Crystal; Symmetry; Functional; Result; lab value
monoclinic Cs2LuInBr6; P2_1/c, #14; r2SCAN+rVV10; formation energy -1.83 eV/atom; -
hematite (Fe2O3); -; r2SCAN+U+rVV10; "density 5.27 g/cm³; energy above competing phases -119 meV/atom"; density = 5.24 g/cm³ (α, mineral)
tetragonal Mg4O(AsO4)2; P-4m2, #115; GGA-PBE; volume 19.1 Å³/atom; -
monoclinic LaCu3Mn4O11; Cm, #8; r2SCAN meta-GGA; formation energy -1.84 eV/atom; -